Computed values

Calculations on HfZrTiNi2Pd2As4 (space group Pm) with HSE06+SOC yield a ni at 300 K of 1.5e+20 per cm³, a ni at 600 K of 2.1e+20 per cm³ and a ni at 900 K of 3.3e+20 per cm³.
Calculations on Ag1 As2 Ga3 Se2 (space group No. 115) with HSE06+SOC yield a ni at 600 K of 2e+15 per cm³ and a ni at 900 K of 8.1e+16 per cm³.
Calculations on filled skutterudite ThOs₄As₁₂ with HSE06+SOC yield a ni at 600 K of 1.6e+17 per cm³ and a ni at 900 K of 2.6e+18 per cm³.
Calculations on AgCuHgSnS4 (space group I-4) with HSE06+SOC yield a ni at 600 K of 1.9e+16 per cm³ and a ni at 900 K of 4.2e+17 per cm³.